Simulation summary

beta′-MoO₃ | r²SCAN+U | unit cell volume (32 atoms): 427.8 Å³
Mg2CdZnTe4 in Pm | PBEsol | unit cell volume (8 atoms): 257.4 Å³ | volume per atom: 32.17 Å³
Ag₂ZnGa₂S₅ in Cm, No. 8 | r2SCAN | unit cell volume: 421.2 Å³ | number of formula units Z: 2
InGa₂AlSb₄ in R3m, No. 160 | SevenNet-0 (machine-learned potential) | unit cell volume (hexagonal axes): 760.9 Å³ | number of formula units Z: 3 | volume per atom: 31.71 Å³